DFT results

TiCrPtO6 in #102; r2SCAN; hull distance: 25 meV per atom; cohesive energy per atom: 5.46 eV per atom; density of states at the Fermi level: 0.03 per eV per atom; unrenormalized Sommerfeld coefficient γ_0: 0.63 mJ/(mol K²); calculated density: 7.03 g cm⁻³; spin-orbit-corrected formation energy per atom: -2.034 eV per atom